At the r²SCAN level, C40 WSi<sub>2</sub> shows a volume of the unit cell (Z = 3) of 120.2 Å³ and a volume per atom of 13.35 Å³.
According to r²SCAN, CdPbSSe (space group R3m) has a unit cell volume (hexagonal axes, Z = 6) of 759.7 Å³.